First-principles data

## rhombohedral K3H(CO3) (space group R-3c)
derived from HSE06, and from the study of self-trapping (r²SCAN+rVV10, with the carrier's self-interaction removed), with any spin-orbit correction results
calculated bandgap with any SOC correction, minus the depth of the hole polaron level: 4.57 eV